Simulation summary

V₆CrAl in Amm2, #38 was studied in r2SCAN, where its V 3d projected DOS at the Fermi level (states/eV per V atom) equals 1.18, its Cr 3d projected DOS at the Fermi level (states/eV per Cr atom) equals 1.02 and its Al 3p projected DOS at the Fermi level (states/eV per Al atom) equals 0.30.